Simulation summary

PET-MAD-S 1.6 (machine-learned potential) gives Ti2Se (P63/mmc) a volume of the unit cell (6 atoms) of 104.6 Å³.
MACE-MPA-0 (machine-learned potential) predicts that ZnSiSe3 (#161) has a conventional cell volume (hexagonal axes) of 639.9 Å³ and a number of atoms in the cell of 30.
r²SCAN gives cubic perovskite PbSnO3 (Pm-3m) a cell volume of 67.70 Å³, a number of formula units Z of 1 and a volume per atom of 13.54 Å³.
SevenNet-0 (machine-learned potential) gives GeBiSbTe4 (#119) a cell volume of 472.4 Å³ and a number of formula units Z of 2.
SevenNet-0 (machine-learned potential) gives anti-CdI2-type Ti2O (#164) a volume of the conventional unit cell (Z = 1) of 37.00 Å³.
r²SCAN predicts that the tantalum titanium phosphide TaTiP (#62) has a unit cell volume (12 atoms) of 178.2 Å³.
SevenNet-0 (machine-learned potential) predicts that CsCl-type CaHg (#221) has a cell volume V of 55.18 Å³, a number of atoms in the cell of 2 and a volume per atom of 27.59 Å³.
GGA-PBEsol gives intermetallic Pd2PtSn (#123) a cell volume V of 63.17 Å³ and a number of atoms in the cell of 4.